Calculated properties

With r²SCAN, we obtain for GeTiO4 (Pmmm) an electron band mass of 0.66 m_0. Calculations on negative charge carriers (e⁻) in Sr2ZrO4 (Pbam) with r²SCAN + spin-orbit coupling yield a maximum PF/τ at room temperature of 4.0 ×10¹⁰ W/(m K² s), a maximum PF/τ at 600 K of 11 ×10¹⁰ W/(m K² s) and a maximum PF/τ at 900 K of 20 ×10¹⁰ W/(m K² s). With r²SCAN, we obtain for SrGa2 (Imma) a plasma frequency of 2.66 eV, a √⟨v_F²⟩ of 6.21 ×10⁵ m/s, a product of resistivity and mean free path of 45.8 ×10⁻¹⁶ Ω m², a minimum plasma frequency of 2.27 eV, a Drude plasma energy (maximum over directions) of 3.22 eV and a ρλ along the most favorable axis of 32.5 ×10⁻¹⁶ Ω m². Calculations on ZnInGaSeS3 (P1) with r²SCAN yield a formation enthalpy of -0.83 eV per atom. With r²SCAN, we obtain for Au2SnBi (Pm) a plasma frequency of 7.75 eV, a √⟨v_F²⟩ of 11.2 ×10⁵ m/s, a product of resistivity and mean free path of 9.61 ×10⁻¹⁶ Ω m², a minimum plasma frequency of 6.98 eV, a Drude plasma energy (maximum over directions) of 8.15 eV and a ρλ along the most favorable axis of 8.75 ×10⁻¹⁶ Ω m². With r²SCAN, we obtain for W2Ir3B5 (Imm2) a formation enthalpy of -0.38 eV per atom. Calculations on ZrRh2 (C2/m) with r²SCAN yield a plasma frequency of 4.19 eV, a √⟨v_F²⟩ of 3.79 ×10⁵ m/s, a product of resistivity and mean free path of 11.6 ×10⁻¹⁶ Ω m², a minimum plasma frequency of 3.53 eV, a Drude plasma energy (maximum over directions) of 4.60 eV and a ρλ along the most favorable axis of 9.44 ×10⁻¹⁶ Ω m². With r²SCAN+U, we obtain for FeTaO4 (P2/c) a net magnetic moment μ of 0.00 Bohr magnetons per atom. With r²SCAN+rVV10, we obtain for Zn2SnO4 (001) (Imma) [spinel (100)] on SnF3 (100) (Fm-3m) a minimum atom–atom distance between film and substrate of 1.97 Å. With r²SCAN+U, we obtain for Sr2MnAmO6 (Fm-3m) a formation enthalpy of -2.81 eV per atom. With SevenNet-0 (machine-learned potential), we obtain for NaCl-type NpS (biaxial ε∥ = +0.8%, (001) plane) a strain energy Es of 1.702 meV per atom and a mean in-plane stress (negative in compression) of 1.593 GPa. Calculations on La2Al2GeS8 (Cmc21) (absolute temperature 600 K) with r²SCAN yield a lattice thermal conductivity of 1.1 W/mK, an isotope-pure lattice thermal conductivity (LTC) of 1.1 W/mK, a phonon thermal conductivity κph in grains of size 100 nm of 0.88 W/mK, a phonon thermal diffusivity of 0.62 mm²/s, an isochoric heat capacity per unit volume of 1.75 MJ/(m³ K) and an anharmonic phonon linewidth as a percentage of phonon frequency (weighted by heat capacity) of 3.6. Calculations on Ca2Ni3Sn5 (Ibam) with r²SCAN yield an electronic DOS at the Fermi energy of 0.38 per eV per atom. Calculations on negative charge carriers (e⁻) in Al4CO4 (Cmc21) with r²SCAN + spin-orbit coupling yield a S at carrier concentration 1e+18 cm⁻³ and T = 300 K of -375 μV K⁻¹, a S at carrier concentration 1e+19 cm⁻³ and T = 300 K of -187 μV K⁻¹ and a S at carrier concentration 1e+20 cm⁻³ and T = 300 K of -56 μV K⁻¹. Calculations on InAlTe2 (Cm) with GGA-PBEsol yield a calculated bandgap of 0.00 eV. With GGA-PBEsol, we obtain for FrMgI3 (P63/mmc) a formation enthalpy of -1.45 eV per atom. With r²SCAN, we obtain for Hf2Si3C5 (I-4m2) a volume per atom of 12.4 Å³ per atom. With r²SCAN+U, we obtain for a (661)-oriented surface of Mn7SiO16 (Cmmm) a VBM depth below vacuum of 6.78 eV. Calculations on TiSnPtS6 (P3m1) (+5.4% shear deformation between [1-100] and [11-20]) with rVV10 (remark: doubtful: the cells may differ in a second way, such as a distortion that only some of them made, so their differences needn't come from the stated change) yield a strain energy Es of 9.329 meV per atom. With MACE-MPA-0 (machine-learned potential), we obtain for Mn2Fe2Pd3 (Imm2) (remark: without LO-TO splitting) a maximum zone-center phonon frequency (no LO-TO splitting) of 210 cm-1. Calculations on ZrNi4As2 (P42/mnm) with r²SCAN yield a main component Vzz of the EFG tensor at Zr of -2.78 ×10²¹ V/m², an EFG asymmetry parameter η at the Zr site of 0.14, a magnitude of the Zr quadrupole coupling constant of 11.8 MHz, a highest Zr NQR frequency of 3.54 MHz, a main component Vzz of the EFG tensor at Ni of -1.73 ×10²¹ V/m² and an EFG asymmetry parameter η at the Ni site of 0.87. Calculations on Ba2LaCu2Si2 (R-3m) with r²SCAN+rVV10 yield a bulk modulus of 30 GPa. With PET-OMAD-S (machine-learned potential), we obtain for Zr2RhZn (Fm-3m) a lowest ω_opt(Γ) (< 0 if imaginary) of 17.37 cm-1. Calculations on Y (0001) on top of rhombohedral perovskite-type LaAlO3 (10−10) with r²SCAN+rVV10 yield an interfacial distance of 1.17 Å. With Tersoff (force field), we obtain for zincite (ZnO) (-1% uniaxial strain parallel to [11-20]) a strain energy Es of 0.606 meV per atom and a uniaxial tensile stress (negative in compression) of -1.741 GPa. Calculations on a (111)-oriented surface of Ta5W4B2 (P4/mbm) with r²SCAN yield a γ_surf of 3.29 J/m². Calculations on CsNbOBr4 (C2) with r²SCAN+rVV10 yield a calculated bandgap of 2.14 eV. With SOGGA, we obtain for SrCaTi2O6 (P4/mmm) (1 + 1 superlattice) a median photon energy of the optical transitions of 5.616 eV. With r²SCAN+U+rVV10, we obtain for Cs3V2Cl9 (P63/mmc) a mean combined spin moment of each V atom and the polarization it induces of 2 μB. Calculations on In4AlPSb4 (R3m) with r²SCAN yield a lowest ω_opt(Γ) (< 0 if imaginary) of 28.42 cm-1. Calculations on AgBiZnO4 (Imma) with r²SCAN yield an electronic DOS at the Fermi energy of 0.085 per eV per atom. With LDA, we obtain for a (11-20)-oriented surface of MgZn2SSe2 (P3m1) (4.0 Å thick) (remark: doubtful: it includes the strain energy of another functional's geometry) a γ_surf of 0.43 J/m².